First-principles data

Q: What does DFT-LDA give for ordered Sn0.75Ge0.25Se in P4/mmm?
A: The conventional cell volume is 196.0 Å³ and the number of atoms in the cell is 8.

Q: What does DFT (r2SCAN) give for Pt5Pb in Cmmm?
A: The conventional cell volume is 198.3 Å³, the number of formula units Z is 2 and the volume per atom is 16.52 Å³.

Q: What does DFT (PBEsol) give for Au2In3Ag in P-4m2?
A: The conventional cell volume (Z = 1) is 134.0 Å³ and the volume per atom is 22.34 Å³.

Q: What does DFT (PBE) give for MnFeNi6 in P4/mmm?
A: The conventional cell volume (Z = 1) is 90.02 Å³.

Task: estimate the DFT (r2SCAN) result for BiMgO3 in R3.
Answer: conventional cell volume (hexagonal axes, Z = 6) 378.0 Å³ and volume per atom 12.60 Å³

Task: estimate the PET-MAD-S 1.6+D3(BJ) (machine-learned potential) result for WMoS3Se in Pm.
Answer: conventional cell volume 110.9 Å³, number of formula units Z 1 and volume per atom 18.49 Å³

Q: What does vdW-DF3-opt1 give for Mo2Co2Al in Immm?
A: The conventional cell volume is 131.8 Å³ and the number of atoms in the cell is 10.

Q: What does PET-MAD-S 1.6+D3(BJ) (machine-learned potential) give for CaSnF4 in P4/nmm?
A: The conventional cell volume is 174.0 Å³ and the number of atoms in the cell is 12.

Task: estimate the DFT (PBE) result for ordered Ge0.75Si0.25 in Cm.
Answer: conventional cell volume (8 atoms) 183.0 Å³

Q: What does r2SCAN+rVV10 give for Ag2HgSiSe3S in Cm?
A: The conventional cell volume (16 atoms) is 387.8 Å³.

Task: estimate the MACE-MPA-0 (machine-learned potential) result for ordered Mg0.2Zn0.8O in I-4.
Answer: conventional cell volume 247.2 Å³ and number of atoms in the cell 20

Q: What does DFT (r2SCAN) give for Ba3CaAg4Se2Te2F4 in I4mm?
A: The conventional cell volume is 731.3 Å³ and the number of formula units Z is 2.